At the SevenNet-l3i5 (machine-learned potential) level, KRb3BrCl3F4 [Amm2] shows a heat of formation of -1.86 eV per atom.
According to r2SCAN, AlSiCN [No. 26] has a lattice contribution to the thermal conductivity at room temperature, maximized over direction (Boltzmann equation, r2SCAN functional) of 280.24 W/(m·K).
At the r2SCAN level, Ni8PdPt6 [C2/m] shows a heat of formation of -0.08 eV per atom.
According to PBEsol, ordered Cs0.5Rb0.5CdSb0.5As0.5 [No. 1] has a heat of formation of -0.39 eV per atom.
At the r2SCAN level, Sc2Pd5Cu [No. 55] shows a worst-axis resistivity scaling figure of merit ρ_0 × λ of 22.5 ×10⁻¹⁶ Ω m².
At the r²SCAN+rVV10 level, C2H11N9O8 [Cc] shows a heat of formation of -0.40 eV per atom.
At the HSE06 level, the AlGaAs2(100) [zincblende (110)]/cubic cadmium sulfide (110) heterojunction (remark: not checked against measurements) shows a VBO (AlGaAs2 relative to CdS) of 1.26 eV and a CBO (AlGaAs2 relative to CdS) of 0.92 eV.
At the r²SCAN+SOC level, thallium bismuth selenide (TlBiSe2) [No. 166] shows a r2SCAN E_g w/ SOC of 0.16 eV.
At the HSE06 level, RhI2Br [C2/m] shows a calculated minimum vertical gap between the valence and conduction bands of 2.13 eV, a calculated E_g (with SOC) of 1.72 eV and a calculated lowest direct bandgap including spin-orbit interaction of 2.02 eV.
At the HSE06 level, RaMg(CO3)2 [No. 166] shows a calculated minimum vertical gap between the valence and conduction bands of 6.23 eV, a calculated E_g (with SOC) of 6.14 eV and a calculated lowest direct bandgap including spin-orbit interaction of 6.23 eV.
According to r²SCAN+U, lanthanum ferrite perovskite [No. 62] (at 300 K) has an ω at 50% κ_ph accumulation of 55 cm-1 and an ω at 90% κ_ph accumulation of 249 cm-1.
According to r2SCAN, Ho3CuGeS7 [P63] has a root-mean-square displacement of Ho along one axis at 0 K of 0.036 Å, a root-mean-square displacement of Cu along one axis at 0 K of 0.050 Å, a root-mean-square displacement of Ge along one axis at 0 K of 0.039 Å and a root-mean-square displacement of S along one axis at 0 K of 0.050 Å.
At the r2SCAN level, Pd3Ge [No. 71] (remark: metallic, and in good metals electrons carry most of the heat) shows a B/G of 4.69, a longitudinal speed of sound of 4.35 km s⁻¹, a transverse elastic wave velocity v_t of 1.78 km s⁻¹, a Debye sound velocity v_D of 2.01 km s⁻¹, a θ_D of 243 K and a theoretical minimum κ_L of 0.72 W/(m·K).
At the r2SCAN level, La3Zn4Ga4 [No. 71] shows a C44 of 50.2 GPa, a C55 of 44.3 GPa and a C66 of 44.9 GPa.
At the r2SCAN level, Sr3Pd6Al2 [Im-3m] shows a density of states at the Fermi level of 0.40 per eV per atom.
At the r²SCAN+rVV10 level, C10H8O4 [No. 2] shows a nearest-neighbour H–O distance of 0.98 Å, a nearest-neighbour C–H distance of 1.08 Å, a nearest-neighbour C–O distance of 1.21 Å and a distance between nearest carbon atoms of 1.39 Å.
At the r²SCAN+rVV10 level, the 119Sn Mössbauer spectrum of La3SnTe2 [No. 15] shows a Sn Mössbauer isomer shift with respect to CaSnO3 or SnO2 of 1.97 mm/s, a quadrupolar splitting for Sn of 0.17 mm/s, a principal component of the electric field gradient at the tin site of -2.06 ×10²¹ V/m² and a η of the EFG at Sn of 0.06.
According to r2SCAN, Pd5AlSn [No. 123] has a free-carrier plasma frequency of 5.50 eV, a √⟨v_F²⟩ of 8.00 ×10⁵ m/s, a figure of merit ρ_0λ of 13.8 ×10⁻¹⁶ Ω m², a minimum plasma frequency of 5.43 eV, a Drude plasma energy (maximum over directions) of 5.65 eV and a ρλ along the most favorable axis of 12.2 ×10⁻¹⁶ Ω m².
At the r2SCAN level, ScBe3P3 [No. 194] shows an atomic volume of 14.9 Å³ per atom.
According to r²SCAN+rVV10, amorphous Ge28Si17Te29Se26 (remark: a learned potential made the glass; this method failed its lab check; its conductivities tend to be low) has a thermal conductivity (Allen-Feldman, 300 K) of 0.145 W/(m·K) and a heat diffusivity at room temperature of 0.114 mm²/s.
According to PET-OMAD-S (machine-learned potential), Zr4AuAg [No. 123] (remark: without LO-TO splitting) has an ω_max(Γ) of 203 cm-1.
At the r2SCAN level, Ca2IrCuN [P4/mmm] shows an optical reflectivity R at 450 nm of 55 %, an optical reflectivity R at 550 nm of 51 %, an optical reflectivity R at 633 nm of 54 % and an optical reflectivity R at 650 nm of 55 %.
According to r2SCAN, LiCe2Ag3S6 [No. 12] has a m_e* (DOS) of 37 m₀, a 300 K effective density of conduction-band states N_C of 5.6e+21 cm⁻³, an energy distance from the lowest conduction band to the next of 0.00 eV, an effective mass of holes of 0.95 m₀, an effective hole mass for density of states calculations of 2.5 m₀ and a N_v at room temperature of 1e+20 cm⁻³.
At the r²SCAN and r²SCAN+rVV10 level, ZrTeS2 [No. 11] shows a static relative permittivity of 24.0.
At the r²SCAN+U level, MnP2O7 [P-1] shows a B/G of 1.62, a longitudinal speed of sound of 6.80 km s⁻¹, a transverse elastic wave velocity v_t of 3.96 km s⁻¹, a Debye sound velocity v_D of 4.39 km s⁻¹, a θ_D of 574 K and a theoretical minimum κ_L of 1.6 W/(m·K).
According to r2SCAN, Lu7Ni2Te2 [No. 44] (remark: metallic, and in good metals electrons carry most of the heat) has a B/G of 1.88, a longitudinal speed of sound of 3.45 km s⁻¹, a transverse elastic wave velocity v_t of 1.92 km s⁻¹, a Debye sound velocity v_D of 2.14 km s⁻¹, a θ_D of 220 K and a theoretical minimum κ_L of 0.48 W/(m·K).
According to r²SCAN+rVV10, TiV3Se8 [No. 166] has an avg. Bader vol. (Ti) of 9.3 Å³, an avg. Bader vol. (V) of 9.8 Å³ and an avg. Bader vol. (Se) of 27.2 Å³.
At the r2SCAN level, YIrO4 [P21/c] (remark: elastically unstable) shows a C11 of 223 GPa, a C12 of 132 GPa, a C13 of 104 GPa, a C22 of 330 GPa, a C23 of 122 GPa and a C33 of 321 GPa.
At the SG4 level, Pd2Sn3 [No. 164] (on the lattice of Pd2Ga3) shows a frequency of the lowest Γ-point optical mode (negative values denote imaginary frequencies) of 114.1 cm-1.
According to r2SCAN, the (010) surface of Li2In [Cmcm] (ending in half a plane of Li over LiIn) has an E_vac − E_F of 3.08 eV.
At the r2SCAN level, YAu2Si [No. 63] shows a nearest-neighbour Au–Si distance of 2.60 Å and a nearest-neighbour Y–Si distance of 2.97 Å.
According to r²SCAN+rVV10, BiAuTe2 [No. 166] has a principal component of the electric field gradient at the bismuth site of 2.00 ×10²¹ V/m², a η of the EFG at Bi of 0.00, an unsigned quadrupole coupling constant (QCC) of Bi of 20.4 MHz, a highest-frequency Bi NQR line of 3.40 MHz, a principal component of the electric field gradient at the tellurium site of 10.9 ×10²¹ V/m² and a η of the EFG at Te of 0.00.